First-principles data

| compound | symmetry | functional | result |
|---|---|---|---|
| SrAg₂GeSe₂S₂ | C2, No. 5 | r²SCAN | elastic constant (C44) 16.3 GPa; elastic constant (C55) 19.7 GPa; elastic constant (C66) 18.5 GPa; elastic constant (C15) -12.6 GPa; elastic constant (C25) -5.0 GPa; elastic constant (C35) -11.9 GPa |
| ZnAl₄As₄S | R3m, No. 160 | MACE-MPA-0 (machine-learned potential) | bulk modulus 78 GPa |